Compound  Symmetry  Functional  Remark  net magnetization [Bohr magnetons per atom]
TaScN2  I4_1/amd  DFT (r2SCAN)  -  0.0
Al(CO3)(OH)  Cc  hybrid DFT (HSE06)  -  0.0
double perovskite OsFeCa2O6  P2_1/c  DFT (r2SCAN)  -  0.2
potassium fluoborate  I-4  DFT (PBE)  -  0.0
AlCdLa3S7  P6_3  r2SCANh  -  0.0
PtAlGe  F-43m  DFT (r2SCAN)  -  0.0
GaSr2Si3  P3m1  DFT (r2SCAN)  -  0.0
Li3ScCuGa3  R3m  DFT (r2SCAN)  -  0.0
PtCaP  I4_1md  DFT (r2SCAN)  -  0.0
PdMgSe  F-43m  r2SCAN+rVV10  -  0.0
PbTl2Sb2O5  Imm2  vdW-DF-cx  -  0.0
Zn2La2I  P6_3/mmc  DFT (PBE)  -  0.0
CuZr2  I4/mmm  DFT (PBE)  -  0.0
Pt2Te3  P2_1/m  r2SCAN+D4  -  0.0
TaVSi2  P-6m2  DFT (r2SCAN)  doubtful  0.2
Re2WMg2O12  C2/c  DFT (r2SCAN)  -  0.0